First-principles data

We ran r2SCAN+rVV10 with HSE06 band edges on LaSe (100) [Fm-3m] on GaN (10-10) [P63mc] (remark: this method failed a lab check: a barrier's change between two metals on one substrate) and found that its Schottky barrier Φ_n is 0.86 eV and its Schottky barrier Φ_p is 2.34 eV.
When a Pd (001)/PbWO4 (101) stack is calculated with r2SCAN+rVV10 with HSE06 band edges, the Schottky barrier Φ_n is 2.36 eV.
When a NiGe/Ge (111) Schottky junction is calculated with r2SCAN with HSE06 band edges, the Schottky barrier Φ_n is 0.657 eV and the Schottky barrier Φ_p is -0.00464 eV. Experiment gives NiGe on Ge a Schottky barrier for electrons of 0.56 eV (n-type Ge, low-temperature diode measurements, Arrhenius thermionic emission) and a Schottky barrier for holes of 0.49 eV (film, 298 K, sulfur-segregated interface, approximate, I-V thermionic emission).
We ran r2SCAN with HSE06 band edges on a Zr2Ga/6H-SiC (0001) Schottky junction (remark: this method failed its lab check) and found that its Schottky barrier Φ_n is 0.76 eV and its Schottky barrier Φ_p is 2.15 eV.
When C (0001) [P63/mmc] on K2O (111) [Fm-3m] is calculated with r2SCAN+rVV10 with HSE06 band edges (remark: this method failed a lab check: a barrier's change between two metals on one substrate), the Schottky barrier Φ_n is 2.52 eV and the Schottky barrier Φ_p is 0.692 eV.
We ran r2SCAN with HSE06 band edges on a TiAl/AlP (001) Schottky junction (remark: this method failed a lab check: a barrier's change between two contacts on one III–V crystal; this method failed a lab check: a barrier's change between two nitrides or other such compounds on Si or Ge) and found that its Schottky barrier Φ_n is 0.607 eV and its Schottky barrier Φ_p is 1.65 eV.
We ran r2SCAN+rVV10 with HSE06 band edges on Sb (0001) [R-3m] on GeO2 (100) [P42/mnm] (remark: this method failed a lab check: a barrier's change between two metals on one substrate) and found that its Schottky barrier Φ_n is -0.10 eV and its Schottky barrier Φ_p is 3.85 eV.
We ran r2SCAN+rVV10 with HSE06 band edges on Mo2GaC (0001) [P63/mmc] on Cs2S (100) [Pnma] (remark: this method failed a lab check: a barrier's change between two metals on one substrate) and found that its Schottky barrier Φ_n is 2.71 eV and its Schottky barrier Φ_p is 0.506 eV.
When Imm2 Cu2SnTe3(121) on C2/c Nb2O5(100) is calculated with r2SCAN+rVV10 with HSE06 band edges (remark: this method failed a lab check: a barrier's change between two metals on one substrate), the Schottky barrier Φ_n is 0.20 eV and the Schottky barrier Φ_p is 3.91 eV.
We ran r2SCAN+rVV10 with HSE06 band edges on Ta (100) [Im-3m] on ZrO2 (001) [P42/nmc] (remark: this method failed a lab check: a barrier's change between two metals on one substrate) and found that its Schottky barrier Φ_n is 1.27 eV and its Schottky barrier Φ_p is 4.42 eV.
We ran r2SCAN+rVV10 with HSE06 band edges on Pnnm CrB4(001) on C2/c Ta2O5(100) (remark: this method failed a lab check: a barrier's change between two metals on one substrate) and found that its Schottky barrier Φ_n is 0.74 eV and its Schottky barrier Φ_p is 3.94 eV.
When Au on InAs(001) is calculated with r2SCAN with HSE06 band edges (remark: this method failed a lab check: a barrier's change between two contacts on one III–V crystal; this method failed a lab check: a barrier's change between two nitrides or other such compounds on Si or Ge), the Schottky barrier Φ_n is -0.329 eV and the Schottky barrier Φ_p is 0.579 eV. When Au on InAs is measured, the Schottky barrier for holes is 0.47 eV (interface Fermi level relative to valence-band maximum).
When Pt2Ge on InAs(001) is calculated with r2SCAN with HSE06 band edges (remark: this method failed a lab check: a barrier's change between two contacts on one III–V crystal; this method failed a lab check: a barrier's change between two nitrides or other such compounds on Si or Ge), the Schottky barrier Φ_n is -0.367 eV and the Schottky barrier Φ_p is 0.616 eV.
We ran r2SCAN+rVV10 with HSE06 band edges on CuAu3 (100) [Pm-3m] on ZrO2 (001) [P42/nmc] (remark: this method failed a lab check: a barrier's change between two metals on one substrate) and found that its Schottky barrier Φ_n is 1.42 eV and its Schottky barrier Φ_p is 4.27 eV.
We ran r2SCAN with HSE06 band edges on Mo on AlN(0001) (remark: this method failed its lab check) and found that its Schottky barrier Φ_n is 2.73 eV and its Schottky barrier Φ_p is 2.88 eV.
We ran r2SCAN+rVV10 with HSE06 band edges on Ca(111) on KCl(001) (rock salt structure) and found that its Schottky barrier Φ_n is 1.14 eV.
When a HfN/GaP (100) Schottky junction is calculated with r2SCAN with HSE06 band edges (remark: this method failed a lab check: a barrier's change between two contacts on one III–V crystal; this method failed a lab check: a barrier's change between two nitrides or other such compounds on Si or Ge), the Schottky barrier Φ_n is 1.10 eV and the Schottky barrier Φ_p is 1.13 eV.
When a Mo (110)/BaO-terminated BaZrO3 (001) stack is calculated with r2SCAN+rVV10 with HSE06 band edges (remark: the interface didn't stay intact), the Schottky barrier Φ_n is 1.31 eV.
When Zr (10-10) [P63/mmc] on BaHBr (001) [P4/nmm] is calculated with r2SCAN+rVV10 with HSE06 band edges (remark: this method failed a lab check: a barrier's change between two metals on one substrate), the Schottky barrier Φ_n is 0.875 eV and the Schottky barrier Φ_p is 3.20 eV.
We ran r2SCAN+rVV10 with HSE06 band edges on P63/mmc Os(0001) on P42/nmc HfO2(101) (remark: this method failed a lab check: a barrier's change between two metals on one substrate) and found that its Schottky barrier Φ_n is 2.73 eV and its Schottky barrier Φ_p is 3.58 eV.
When Sb in place of Si at the interface of PdSi(001) on Si(111) (1.3×10¹⁴ per cm²) is calculated with hybrid DFT (HSE06) (remark: an idealized interface; the same calculation in r2SCAN failed its lab check), the electron barrier height is 0.63 eV and the SBH for holes is 0.52 eV.
When the Pt (110)/1L HfSe2 junction is calculated with r2SCAN+rVV10 with HSE06 band edges (remark: this method failed a lab check: a barrier's change between two contacts, against spectra), the Schottky barrier Φ_n is 0.425 eV and the Schottky barrier Φ_p is 0.711 eV.
We ran r2SCAN+rVV10 with HSE06 band edges on NdSe (100) [Fm-3m] on InGaAs2 (001) [P-4m2] [zincblende (100)] (remark: this method failed a lab check: a barrier's change between two metals on one substrate; 4f levels left out) and found that its Schottky barrier Φ_n is -0.50 eV and its Schottky barrier Φ_p is 1.06 eV.
We ran r2SCAN with HSE06 band edges on an YAs/InAlP2 (001) Schottky junction (remark: this method failed a lab check: a barrier's change between two contacts on one III–V crystal; this method failed a lab check: a barrier's change between two nitrides or other such compounds on Si or Ge) and found that its Schottky barrier Φ_n is 0.431 eV and its Schottky barrier Φ_p is 1.80 eV.